Simulation summary

r2SCAN+rVV10 shifted to the HSE06 gap gives PbLiRbSe2 (C2/m) a computed absorption onset relative to the band gap of 0.16 eV, an E_onset (direct absorption, α = 10/μm) of 3.14 eV, an absorption coefficient at 589 nm from direct transitions of 0.00 per μm and a theoretical maximum power conversion efficiency of a 0.5 μm thick solar cell from direct absorption of 15.9 %.
r2SCAN+rVV10 shifted to the HSE06 gap predicts that Ba5Sb2AsO (Cmc21) has a computed absorption onset relative to the band gap of 0.12 eV, an E_onset (direct absorption, α = 10/μm) of 0.85 eV, an absorption coefficient at 589 nm from direct transitions of 16 per μm and a theoretical maximum power conversion efficiency of a 0.5 μm thick solar cell from direct absorption of 16.3 %.
r2SCAN+U shifted to the HSE06 gap predicts that Fe21O23 (P1) has a computed absorption onset relative to the band gap of 0.04 eV, an E_onset (direct absorption, α = 10/μm) of 3.45 eV, an absorption coefficient at 589 nm from direct transitions of 4.1 per μm and a theoretical maximum power conversion efficiency of a 0.5 μm thick solar cell from direct absorption of 26.4 %.
r2SCAN+rVV10 shifted to the HSE06 gap predicts that ordered Sn0.5Ge0.5Se (P21/m) has a computed absorption onset relative to the band gap of 0.37 eV, an E_onset (direct absorption, α = 10/μm) of 1.92 eV, an absorption coefficient at 589 nm from direct transitions of 18 per μm and a theoretical maximum power conversion efficiency of a 0.5 μm thick solar cell from direct absorption of 21.5 %.